[DFT (r2SCAN)] BaBiSe₂F (No. 129): conventional cell volume (10 atoms) = 272.8 Å³, volume per atom = 27.28 Å³
[r2SCAN+U] K₂Na₂NbW₃O₁₂ (No. 25): conventional cell volume = 243.4 Å³, number of atoms in the cell = 20
[DFT (r2SCAN)] Hf2NbIn (P4/mmm): conventional cell volume = 83.52 Å³, number of atoms in the cell = 4, volume per atom = 20.88 Å³
[DFT (r2SCAN)] rock-salt AgCl (No. 225): conventional cell volume (8 atoms) = 170.5 Å³
[DFT (r2SCAN)] Ba₇Sr₅Mo₄N₁₆ (No. 4): conventional cell volume = 1277 Å³, number of formula units Z = 2
[MACE-MPA-0 (machine-learned potential)] MgCdZn₄O₆ (No. 143): conventional cell volume = 156.2 Å³, number of atoms in the cell = 12
[DFT (r2SCAN)] Fe₄NiAl₈ (No. 139): conventional cell volume (26 atoms) = 319.8 Å³, volume per atom = 12.30 Å³
[DFT (r2SCAN)] Ag₂IrF₆ (No. 12): conventional cell volume = 265.5 Å³, number of formula units Z = 2
[DFT (PBE)] Cu3Se2 (P-421m): conventional cell volume (Z = 2) = 178.6 Å³
[DFT (r2SCAN)] Zn₂ZrTiN₄ (No. 6): conventional cell volume = 91.84 Å³, number of atoms in the cell = 8, volume per atom = 11.48 Å³
[DFT (PBEsol)] MgAuZn₂ (No. 139): conventional cell volume (8 atoms) = 123.8 Å³
[SevenNet-l3i5 (machine-learned potential)] Mn₂FePdCo₂ (No. 99): conventional cell volume = 77.60 Å³, number of atoms in the cell = 6
[PBEsol+D3] MgCd₅Se₄Te₂ (No. 156): conventional cell volume (Z = 1) = 353.3 Å³
[HSE06+D3] GaSCl (Amm2): conventional cell volume (6 atoms) = 168.6 Å³
[r2SCAN+rVV10] RbK₂PuBr₆ (No. 14): conventional cell volume (Z = 2) = 733.4 Å³
[DFT (PBEsol)] Cd₃ZnSeTe₃ (No. 8): conventional cell volume = 495.3 Å³, number of atoms in the cell = 16